Computed values

compound, symmetry, system, functional, result
orthorhombic Ca1 In4 Ni1, No. 51, -, r2SCAN, interband ε2 (3 eV) 15; interband ε2 (5 eV) 4.4
monoclinic C14H24N2NiO15P4, No. 15, under 1 GPa, LDA, largest spin moment on one atom 1.520 μB